When HfTaSi2C4 (P3m1) is calculated with vdW-DF-cx, the density of states within about 0.2 eV of the Fermi energy is 0.378 states/eV per atom.
We ran DD-RSH-CAM on samarium on the potassium site in K3(SeO4)F (I4/mcm) (8h site at (0.19, 0.69, 0)) (remark: further charges may be stable; 4f levels left out) and found that its (2+/0) charge transition level above the VBM is 6.48 eV and its (2+/0) charge transition level below the CBM is 3.11 eV.
We ran DFT (r2SCAN) on La3In4Al2 (C2/m) and found that its C44 is 50.9 GPa, its C55 is 20.3 GPa, its C66 is 52.8 GPa, its C15 is -13.8 GPa, its C25 is 9.1 GPa and its C35 is -23.0 GPa.
When As on Se's site in Sb4(P2Se6)3 (P21/c) (site 4e at 0.16 0.65 0.11) is calculated with r2SCAN+rVV10 with HSE06 band edges, the 0–0 transition energy for electron capture starting from charge state 0 is 1.53 eV, the reorganization energy for electron capture by the q = 0 defect is 0.47 eV, the mean phonon energy of the q → q − 1 electron-capture transition with q = 0 is 19 meV, the lower bound on the Huang–Rhys factor S for electron capture in charge state 0 is 24.6, the classical energy barrier to non-radiative electron capture by the defect in charge state 0 is 0.60 eV and the emission maximum assuming radiative electron capture by a center of charge 0 is 1.06 eV.